Computed values

DFT-PBEsol predicts that cubic EuZn (space group Pm-3m) has an electronic mean free path λ at T = 300 K weighted by contribution to the current of 6.9 nm and an absolute spin polarisation of the current of 0.0 %.